{"formula": "triclinic InS₃", "sg": "P1", "xc": "LDA", "formation energy [eV atom⁻¹]": -0.4}
{"formula": "O'3-sodium nickel dioxide", "xc": "r2SCAN+U", "valence-band separation Ev1 − Ev2 within the VBM spin channel [eV]": 0.87}
{"formula": "monoclinic CuMn₂SnCl₈", "sg": "P2/m", "xc": "HSE06", "maximum magnitude of the atomic-sphere moment μ(Mn) [Bohr magnetons]": 4.47, "maximum magnitude of the atomic-sphere moment μ(Cu) [Bohr magnetons]": 0.66}
{"formula": "tetragonal Ag₆SiO₄(SeO₄)", "sg": "I4₁/amd", "xc": "HSE06 + spin-orbit coupling", "undoped Seebeck coefficient α at 600 K (scattering rate ∝ DOS) [μV/K]": -593, "undoped Seebeck coefficient α at 900 K (scattering rate ∝ DOS) [μV/K]": -438}